Computed values

## kesterite SnBeCu2Se4, self-localized electron
r2SCAN results
remark: no self-trapped carrier was found
trapping energy: 0.00 eV

## ordered Mg0.2Cd0.8Se (I-4), self-localized electron
r2SCAN+rVV10 results
remark: no self-trapped carrier was found
trapping energy: 0.00 eV

## MgCaBaSbP (Cmc2_1), self-localized electron
r2SCAN+rVV10 results
remark: no self-trapped carrier was found
trapping energy: 0.00 eV

## ordered Hg0.5Cd0.5S (Pna2_1), self-trapped hole polaron
r2SCAN+rVV10 results
remark: no self-trapped carrier was found
trapping energy: 0.00 eV

## ZnTa2O6 (P42/mnm), self-trapped electron
r2SCAN results
trapping energy: 0.41 eV
energy level below the conduction band minimum: 1.50 eV
structural distortion energy ΔE_dist: 1.09 eV

## brookite (TiO2), self-trapped hole polaron
r2SCAN results
trapping energy: 0.23 eV
Et − Ev: 1.12 eV
structural distortion energy ΔE_dist: 0.89 eV
barrier height for site-to-site hopping: 0.09 eV

## ZrCaGeO5 (P-1), self-localized electron
r2SCAN results
trapping energy: 0.39 eV
energy level below the conduction band minimum: 2.48 eV
structural distortion energy ΔE_dist: 2.09 eV

## BeHgSe2 (I-42d), self-trapped hole polaron
r2SCAN results
remark: no self-trapped carrier was found
trapping energy: 0.00 eV

## CuLa3GeSe7 (P6_3), self-trapped hole polaron
r2SCAN+rVV10 results
remark: no self-trapped carrier was found
trapping energy: 0.00 eV

## NdI3O9 (P2_1/c), self-trapped hole polaron
r2SCAN results
trapping energy: 0.54 eV
Et − Ev: 1.83 eV
structural distortion energy ΔE_dist: 1.29 eV
barrier height for site-to-site hopping: 0.30 eV

## BaZn2P2O8 (P2_1/c), self-localized electron
r2SCAN results
trapping energy: 0.06 eV
energy level below the conduction band minimum: 2.18 eV
structural distortion energy ΔE_dist: 2.12 eV

## C14H10Br2Cu2N4 (C2/c), self-trapped hole polaron
r2SCAN+rVV10 results
trapping energy: 0.04 eV
Et − Ev: 0.13 eV
structural distortion energy ΔE_dist: 0.09 eV

## CdCu2GeSe2S2 (C2), self-trapped hole polaron
r2SCAN results
remark: no self-trapped carrier was found
trapping energy: 0.00 eV

## As2TeSe2 (C2/m), self-trapped hole polaron
r2SCAN+rVV10 results
remark: The perfect crystal gains by a distortion that a defect or a carrier set off in another calculation, so it is probably unstable at 0 K, and these numbers are for the undistorted form; no self-trapped carrier was found
trapping energy: 0.00 eV

## Cu2ZnSnS4 (Pmn21), self-trapped electron
r2SCAN results
remark: no self-trapped carrier was found
trapping energy: 0.00 eV

## Bi2WO10Te2 (C2/c), self-trapped hole polaron
r2SCAN+rVV10 results
trapping energy: 0.14 eV
Et − Ev: 1.26 eV
structural distortion energy ΔE_dist: 1.12 eV